Computed values

Crystal	Symmetry	Case	Method	Remark	Result	lab value
Lu3BiS6	P21/m	-	r2SCAN+rVV10	-	ρ 6.15 g cm⁻³; decomposition energy ΔE_d (compound minus competing phases) 101 meV atom⁻¹; atomisation energy per atom 5.24 eV per atom	-
Cd1 Ge2 Se2	No. 164	-	hybrid DFT (HSE06)	-	ρ 5.49 g cm⁻³; decomposition energy ΔE_d (compound minus competing phases) 61 meV atom⁻¹	-
amorphous Sb25Ge7Te68	-	-	r2SCAN+rVV10	a learned potential made the glass	mass density 5.794 g cm⁻³; E-modulus 20.678 GPa; mean coordination number (MCN) 2.589; bond length (mean) 2.854 Å; energy of formation from the elements 0.027 eV per atom	-
LiInSiSe4	I-4	-	r2SCAN+rVV10	-	ρ 4.42 g cm⁻³; decomposition energy ΔE_d (compound minus competing phases) 8 meV atom⁻¹; atomisation energy per atom 3.64 eV per atom	-
Fe2CuCo2NiCdGa	P-4m2	2 + 2 superlattice	DFT-PBEsol	-	ρ 9.162 g cm⁻³; average distance from each atom to its closest neighbor 2.485 Å; lattice parameter a 3.791 Å; c-axis lattice parameter 13.47 Å; mean bond length at the Ga site for 12-fold coordination 2.541 Å; mean bond length at the Cd site for 12-fold coordination 2.630 Å	-
Ge1 La2 Ni4 Sb3	No. 115	-	DFT (r2SCAN)	-	ρ 8.13 g cm⁻³	-
Ni55Zr26W9N10 glass (at.%)	-	-	DFT (r2SCAN)	a learned potential made the glass	mass density 9.03 g cm⁻³	-
Si0.66Mg0.34O1.47N0.13 glass	-	-	a learned potential	-	mass density 2.527 g cm⁻³; number density n 75.854 atoms/nm³; mean coordination of the cations 4.234	-
amorphous Ge17S83	-	-	r2SCAN+rVV10	a learned potential made the glass	mass density 2.34 g cm⁻³	-
Au4 Ca2 Ga3 Sb1	No. 115	-	DFT (r2SCAN)	-	ρ 9.28 g cm⁻³	-
VO(SO4)	C2	-	r2SCAN+U	-	ρ 3.43 g cm⁻³; decomposition energy ΔE_d (compound minus competing phases) 20 meV atom⁻¹	VO(SO4) (α, P4/n): density 3.36 g/cm³ (powder, X-ray density)
Li4 Nb2 Ni3 O16 Ti3	No. 8	-	r2SCAN+U	-	ρ 4.49 g cm⁻³; decomposition energy ΔE_d (compound minus competing phases) 19 meV atom⁻¹	-